First-principles data

r2SCAN gives ordered TiTa$_{0.5}$Nb$_{2.5}$ (I4/mmm) a heat of formation of 0.04 eV per atom.
r²SCAN with HSE06 band edges predicts that Ba vacancy in BaSi(PO4)2 (C2/m) has a zero-phonon line (ZPL) for electron capture at q = -1 of 5.52 eV, a lattice relaxation energy for electron capture by the -1 charge state of 1.38 eV, an average phonon energy for electron capture in charge state -1 of 88 meV, a Huang–Rhys factor S (lower bound, electron capture, q = -1) of 15.8, a classical nonradiative multiphonon (NMP) barrier for electron capture in charge state -1 of 3.08 eV and an E$_{em}$ (radiative e⁻ capture, initial charge -1) of 4.13 eV.
r2SCAN gives Ta3Rh4Cu (Pmma) a product of resistivity and electron mean free path along the least favourable axis of 18.9 ×10⁻¹⁶ Ω m².
HSE06 gives KIF4 (I4/mcm) a computed smallest direct band-gap energy E$_{g}$,dir of 4.52 eV, a computed E$_{g}$ (with SOC) of 4.44 eV and a computed min. direct gap (incl. SOC) of 4.46 eV.
r2SCAN gives HfZrAuIn (P4mm) a hafnium 5d density of states at the Fermi energy per eV per hafnium atom of 1.00, a zirconium 4d density of states at the Fermi energy per eV per zirconium atom of 1.08, a gold 5d density of states at the Fermi energy per eV per gold atom of 0.12, an indium 5s density of states at the Fermi energy per eV per indium atom of 0.018 and an indium 5p density of states at the Fermi energy per eV per indium atom of 0.17.
HSE06 predicts that palladium substituting for indium in O$_{0.5714}$In$_{0.1429}$Ga$_{0.1429}$Zn$_{0.1429}$ glass (remark: this method missed its lab check; a learned potential made the glass) has a spread (1σ) across sites of the vertical defect level above E$_{v}$ for charge +1 to 0 of 0.44 eV, a spread (1σ) across sites of the vertical defect level above E$_{v}$ for charge -1 to 0 of 0.24 eV, a spread (1σ) across sites of the vertical defect level above E$_{v}$ for charge -2 to -1 of 0.65 eV and a spread (1σ) across sites of the vertical defect level above E$_{v}$ for charge -3 to -2 of 0.26 eV.
r²SCAN with HSE06 band edges gives N on O's site in KNaNdTaO5 (P4/nmm) (site 2c at 0.25 0.25 0.97) a zero-phonon line (ZPL) for electron capture at q = 0 of 3.07 eV, a lattice relaxation energy for electron capture by the 0 charge state of 1.05 eV, an average phonon energy for electron capture in charge state 0 of 65 meV, a Huang–Rhys factor S (lower bound, electron capture, q = 0) of 16.2, a classical nonradiative multiphonon (NMP) barrier for electron capture in charge state 0 of 0.96 eV and an E$_{em}$ (radiative e⁻ capture, initial charge 0) of 2.01 eV.
HSE06 predicts that NaCdBr$_{3}$ (R-3) has a computed bandgap of 4.09 eV.
DD-r²SCANH gives K2TlTaSe4 (I-42m) (on the lattice of Rb2TlTaSe4) a computed bandgap of 3.78 eV.
r2SCAN predicts that AcCrO$_{4}$Br (C2/m) has a cell volume per atom of 20.0 Å^3/atom.
r2SCAN predicts that Sr$_{2}$AgZn$_{5}$ (Cmcm) has a plasma energy ħω_p of 3.73 eV, a v$_{F}$,rms of 4.91 ×10⁵ m/s, a ρ·λ of 19.0 ×10⁻¹⁶ Ω m², a smallest principal plasma frequency of 3.05 eV, an ω$_{p}$,max of 4.03 eV and a ρλ along the most favorable axis of 16.3 ×10⁻¹⁶ Ω m².
HSE06 with spin–orbit coupling predicts that electrons in indium sesquitelluride (I4$_{1}$md) has a Seebeck coefficient at room temperature and a carrier concentration of 1e+18 cm⁻³ of -504 μV/K, a Seebeck coefficient at room temperature and a carrier concentration of 1e+19 cm⁻³ of -308 μV/K, a Seebeck coefficient at room temperature and a carrier concentration of 1e+20 cm⁻³ of -135 μV/K and a Seebeck coefficient at room temperature and a carrier concentration of 1e+21 cm⁻³ of -38 μV/K.